| compound | space group | method | electronic density of states at the Fermi level N(EF) [per eV per atom] |
|---|---|---|---|
| V3Cu2N | P4132 | DFT-r2SCAN | 0.83 |
| AuLaAs2 | Pnma, No. 62 | DFT-r2SCAN | 0.13 |
| Pd5CoP | P4/mmm, No. 123 | DFT-r2SCAN | 0.28 |
| GaAuCu14 | Amm2, No. 38 | DFT-r2SCAN | 0.30 |
| CaLaIn2 | Fm-3m | DFT-r2SCAN | 0.61 |
| NiCo3N | Pm-3m, No. 221 | DFT-r2SCAN | 0.99 |
| In4Pd4Sr3 | Immm, No. 71 | DFT-r2SCAN | 0.42 |
| Al5NiSc | P4/mmm, No. 123 | DFT-r2SCAN | 0.29 |
| Sn | P6/mmm, No. 191 | DFT-r2SCAN | 0.47 |
| GaSc6P2Se3 | C2/m, No. 12 | DFT-r2SCAN | 0.30 |
| RuMgP | P4/nmm, No. 129 | DFT-r2SCAN | 0.52 |
| AlCu4Sc | F-43m, No. 216 | DFT-r2SCAN | 0.12 |
| ZrHfCSe | P-3m1, No. 164 | DFT-r2SCAN | 0.17 |
| Al7Ag2Ca2Sr | R-3m, No. 166 | DFT-r2SCAN | 0.38 |
| FeB-type ZrSi | - | DFT-r2SCAN | 0.22 |
| Zn2Au2PdLa | Cmmm, No. 65 | DFT-r2SCAN | 0.51 |
| Os2Na2O7 | Imma, No. 74 | DFT-r2SCAN | 0.21 |
| Y3PdAg2 | P4/mmm | DFT-r2SCAN | 0.68 |
| AgMgY2 | Fm-3m, No. 225 | DFT-r2SCAN | 0.93 |
| TlSrC2O6 | C2/c, No. 15 | DFT-r2SCAN | 0.11 |
| RhVNb6 | Pm-3, No. 200 | DFT-r2SCAN | 1.01 |
| Zr3Fe4Si4 | Immm | DFT-r2SCAN | 0.48 |
| PtFe2Ta | I-4m2, No. 119 | DFT-r2SCAN | 0.66 |
| Pt4Rh3Cr2 | C2/m, No. 12 | DFT-r2SCAN | 1.11 |
| CuPdEuP2 | I-4m2, No. 119 | DFT-r2SCAN | 0.37 |
| Zn4Cu2Pd | I4/mmm, No. 139 | DFT-r2SCAN | 0.30 |
| Ir7Zr3Si4 | C2/m, No. 12 | DFT-r2SCAN | 0.38 |
| Ba2PtGa7 | P-4m2 | DFT-r2SCAN | 0.44 |
| La3CS2 | Fddd | DFT-r2SCAN | 0.29 |
| ZrTi2AuN | P4/mmm | DFT-r2SCAN | 0.46 |
| Rh2Sc7S2 | Imm2, No. 44 | DFT-r2SCAN | 0.63 |
| Pt3Rh2Fe3 | Immm, No. 71 | DFT-r2SCAN | 0.65 |